orthorhombic MoPt in Amm2 by r2SCAN => ρλ along the worst axis 16.0 ×10⁻¹⁶ Ω m²
monoclinic VSn3Se8 in P2/m by rVV10 => cell volume per atom 25.5 Å³/atom
trigonal MgBe2P2 in P-3m1 by r2SCAN => compression modulus 94 GPa
monoclinic CuP4 in P2_1/c by r2SCAN => Cu 3d PDOS at E_F (states/eV/Cu atom) 0.30, P 3p PDOS at E_F (states/eV/P atom) 0.25
Ba4Nb3VO12 in Im-3m by r²SCAN+U => magnetic moment 0.10 Bohr magnetons per atom
monoclinic Ba4CaCu2Fe4F28 in C2 by r²SCAN+U => Ba 5p PDOS per atom integrated over occupied states 6.0, mean energy of the filled barium 5p states measured from the valence band edge -9.60 eV, Cu 3d PDOS per atom integrated over occupied states 8.8, mean energy of the filled copper 3d states measured from the valence band edge -4.82 eV, Fe 3d PDOS per atom integrated over occupied states 5.5, mean energy of the filled iron 3d states measured from the valence band edge -5.45 eV
tetragonal LaNiGe in I4_1md by PBEsol => lowest zone-center optical phonon frequency (negative if imaginary) 58.92 cm-1, phonon contribution to the basal-plane electrical resistivity at 300 K 90.69 μΩ-cm, phonon-induced electrical resistivity in the c direction at 300 K 146.0 μΩ-cm, λ 0.554, electron mean free path λ (300 K) 2.606 nm
low quartz (SiO2), silicon-site magnesium neighboring silicon-site boron by PBE0 (remark: the host may rearrange around Mg_Si(0)) => binding energy (B(Si)^× + Mg(Si)^× -> (B(Si)-Mg(Si))^×, positive means attraction) 2.95 eV, binding energy (B(Si)′ + Mg(Si)^× -> (B(Si)-Mg(Si))′, positive means attraction) 1.59 eV